Calculated properties

Calculations on the As_Si–P_Si center in Si with r²SCAN yield a complex binding energy (As_Si⁺ + P_Si⁺ -> (As_Si–P_Si)²⁺, energy cost of separating the pair) of -0.78 eV.

With r²SCAN, we obtain for NaCuTiS3 (sodium copper titanium sulfide) (Pnma) a Cu quadrupolar coupling constant CQ (absolute value) of 8.62 MHz, a highest nuclear quadrupole resonance frequency of copper of 4.44 MHz, a main component Vzz of the EFG tensor at Ti of -2.43 ×10²¹ V/m², an asymmetry parameter of the electric field gradient at Ti of 0.37, a Ti quadrupolar coupling constant CQ (absolute value) of 14.5 MHz and a highest nuclear quadrupole resonance frequency of titanium of 3.07 MHz.

With r²SCAN, we obtain for NaSr3NbO6 (sodium strontium niobium oxide) (R-3c) a main component Vzz of the EFG tensor at O of -0.74 ×10²¹ V/m², an asymmetry parameter of the electric field gradient at O of 0.81, an O quadrupolar coupling constant CQ (absolute value) of 0.458 MHz and a highest nuclear quadrupole resonance frequency of oxygen of 0.125 MHz.

Calculations on Sc4Co3Cu intermetallic (P4/mmm) with r²SCAN yield a Curie temperature TC of 556 K, a mean-field estimate of the ordering temperature of 698 K and a θCW of 698 K.